Compound & Symmetry & Method & Interband ε_2 at 0.5 eV & Interband ε_2 at 0.75 eV & Interband ε_2 at 1 eV & Interband ε_2 at 1.25 eV & Interband ε_2 at 1.5 eV & Interband ε_2 at 2 eV \\
\hline
Y6TeSe3S2 & C2/m & r2SCAN & 67 & 32 & 24 & 16 & 8.7 & 5.0 \\